- CuAl0.643B0.357Se2 (I-42d), substitutionally disordered alloy: HSE calculated band gap with spin-orbit coupling 2.38 eV
- YbCu4Al8 (I4/mmm): r²SCAN electrons per atom (filled shells, Al 3p) 2.3, band centre from the Fermi level (filled shells, Al 3p) -4.33 eV
- V3TiSe8 (R-3m): r2SCAN+rVV10 (remark: metallic, and in good metals electrons carry most of the heat) bulk over shear modulus 1.95, longitudinal sound speed 3.45 km/s, transverse sound speed 1.91 km/s, mean sound speed 2.12 km/s, Debye temperature 228 K, minimum lattice thermal conductivity 0.53 W/(m K)
- SnFeZnO4 (P4122), recoil-free γ-ray resonance absorption by tin-119: r²SCAN isomer shift against CaSnO3 or SnO2 (Sn) 0.30 mm/s, quadrupole splitting (Sn) -0.24 mm/s, field gradient Vzz (Sn) 2.74 ×10²¹ V/m², field gradient's asymmetry (Sn) 0.54
- CrAgSrSe3 (P21/m): r²SCAN field gradient Vzz (Cr) 0.71 ×10²¹ V/m², field gradient's asymmetry (Cr) 0.97, quadrupole coupling size (Cr) 2.57 MHz, highest NQR line (Cr) 1.47 MHz
- PuNaAsO (P4/nmm): r²SCAN net magnetic moment 1.01 μB/atom
- Te2O3F2 (P-1), sheet, 2 layers: r2SCAN+rVV10 cleavage energy 0.60 J/m2
- MnRb2Cl5 (I4mm): r2SCAN+U+rVV10 gap slope with pressure -28.6 meV/GPa, calculated gap slope with log volume 0.47 eV, calculated least direct gap slope with log volume -0.03 eV, log moment slope with log volume 0.07, hydrostatic bulk modulus 16.5 GPa
- Zn2Mo (R-3m): GGA-PBEsol lowest optical phonon at the zone centre (negative if imaginary) 96.86 cm⁻¹
- triclinic tetrathiafulvalene (C6H4S4): LDA calculated band gap 1.51 eV
- Fr2TeBr4Cl2 (I4/mmm): r2SCAN+rVV10 nearest neighbours (Te–Cl) 2.56 Å, nearest neighbours (Te–Br) 2.72 Å, nearest neighbours (Fr–Cl) 3.82 Å
- RuSbAs(010) slab (Pmn21), Sb termination above Ru, from the bulk band edges: r²SCAN surface ionization energy 5.03 eV
- spinel zinc thioaluminate, holes: HSE06 + SOC Seebeck coefficient at 600 K (doping 1e+18 per cm³) 752 μV/K, Seebeck coefficient at 600 K (doping 1e+19 per cm³) 553 μV/K, Seebeck coefficient at 600 K (doping 1e+20 per cm³) 355 μV/K, Seebeck coefficient at 600 K (doping 1e+21 per cm³) 158 μV/K
- Ba2CuTe4 (P-4m2): r²SCAN formation energy -1.22 eV/atom
- SrPtAgAl5 (Imm2): r²SCAN resistivity times mean free path along worst axis 19.4 ×10⁻¹⁶ Ω m²
- Ru3TiTa (Cmcm): r²SCAN (remark: without LO-TO splitting) highest zone-center phonon frequency 308 cm-1
- NiBaNa2H8 (P-3m1): r²SCAN energy above hull 26 meV/atom, cohesive energy 2.61 eV/atom, density 2.81 g/cm³
- Pd2Sr2Si (C2/c): r²SCAN field gradient Vzz (Sr) 7.69 ×10²¹ V/m², field gradient's asymmetry (Sr) 0.89, quadrupole coupling size (Sr) 56.7 MHz, highest NQR line (Sr) 8.82 MHz, field gradient Vzz (Pd) 13.8 ×10²¹ V/m², field gradient's asymmetry (Pd) 0.40
- Hf5C4N (Immm): r²SCAN bulk modulus 253 GPa
- A-lanthanum(III) oxide, complex of an O-site vacancy and N at the O position: HSE (remark: the host may rearrange around N_O–v_O(+8); N_O–v_O(+8) may not be converged; a level of N_O–v_O may be missing) net spin moment (charge +8) 1 μB
- Gd2MgRhO6 (P21/c): r²SCAN site moments (Gd) 6.85 μB, site moments (Rh) -0.50 μB
- PdBa2H4 (I4/mmm): r²SCAN mean electron effective mass 0.65 m_e
- NiCoLaAs2 (P4/nmm): r²SCAN nearest neighbours (Ni–As) 2.38 Å, nearest neighbours (Co–As) 2.43 Å, nearest neighbours (La–Co) 3.15 Å
- TaVSb4 (Cm): r²SCAN (remark: With all its spins parallel, the crystal lies 0.41 meV per spin above this order in r2SCAN, which is far less than in the model. So its spins don't follow the model, and none of these values can be relied on) Curie Weiss temperature -108 K